Simulation summary

formula & symmetry & functional & remark & result \\
\hline
TaNbCN & No. 156 & DFT (PBE) & - & volume of the unit cell (Z = 1) 44.98 Å³ \\
Rb2InAsBr6 & R-3 & PET-OMat-S (machine-learned potential) & - & conventional cell volume (hexagonal axes, Z = 3) 1127 Å³; volume per atom 37.56 Å³ \\
BaZn2GeSi & No. 107 & DFT (PBEsol) & - & cell volume V 202.8 Å³; number of atoms in the cell 10 \\
matlockite-type BaFI & - & DFT (r2SCAN) & - & volume of the unit cell (Z = 2) 175.5 Å³; volume per atom 29.25 Å³ \\
Cd4HgSeTe4 & No. 44 & PET-MAD-S 1.6+D3(BJ) (machine-learned potential) & - & unit cell volume (20 atoms) 667.0 Å³; volume per atom 33.35 Å³ \\
LiNi2N & No. 127 & DFT (r2SCAN) & - & conventional cell volume 100.2 Å³; number of formula units Z 2 \\
Fe5Al2Ge & No. 139 & DFT (r2SCAN) & - & unit cell volume 200.2 Å³; number of atoms in the cell 16 \\
IrCoCuAl & No. 216 & DFT (r2SCAN) & - & unit cell volume 201.6 Å³; number of formula units Z 4; volume per atom 12.60 Å³ \\
KYbFeO3 & No. 63 & r2SCAN+U & - & cell volume V 397.0 Å³; number of formula units Z 4 \\
ZnGeAs2 & No. 115 & DFT-LDA & - & cell volume V (Z = 1) 87.29 Å³ \\
hexagonal Na3Bi & No. 194 & PET-OMAD-S (machine-learned potential) & - & volume of the unit cell (Z = 2) 245.0 Å³; volume per atom 30.62 Å³ \\
Sn5Si & No. 156 & DFT (r2SCAN) & - & cell volume V (6 atoms) 195.3 Å³ \\
IrTeBr & No. 12 & optB86b-vdW & - & conventional cell volume 301.7 Å³; number of atoms in the cell 12 \\
Si3CGe2 & No. 119 & PET-OMat-S (machine-learned potential) & - & unit cell volume 208.8 Å³; number of formula units Z 2 \\
Mn3Ru3SiAs2 & No. 189 & DFT (r2SCAN) & - & unit-cell volume 128.5 Å³; number of atoms in the cell 9 \\
C14H8CuF4N4O4 & No. 2 & r2SCAN+rVV10 & - & volume of the unit cell (Z = 1) 360.5 Å³; volume per atom 10.30 Å³ \\
FeNiAl2 & No. 225 & DFT (r2SCAN) & doubtful & volume of the conventional unit cell 187.1 Å³; number of formula units Z 4 \\
SnZrI6 & No. 148 & CAM-B3LYP & - & cell volume (hexagonal axes, 24 atoms) 1045 Å³; volume per atom 43.54 Å³ \\
fluorite-type PtSn2 & No. 225 & DFT (PBE) & - & volume of the conventional unit cell 280.1 Å³; number of atoms in the cell 12 \\
HfPd4In3 & No. 166 & WC & - & volume of the unit cell (hexagonal axes) 415.1 Å³; number of atoms in the cell 24; volume per atom 17.30 Å³ \\
LiMnAsO4 & No. 62 & r2SCAN+U & - & unit cell volume 325.4 Å³; number of formula units Z 4; volume per atom 11.62 Å³ \\
FeAs & No. 194 & DFT (PBEsol) & - & volume of the conventional unit cell 54.30 Å³; number of formula units Z 2 \\
Co3Ru2PtSi3 & No. 38 & DFT (PBEsol) & - & unit cell volume (Z = 2) 229.1 Å³ \\
ScN & P42/mnm & DFT (PBEsol) & - & unit cell volume 115.7 Å³; number of formula units Z 4 \\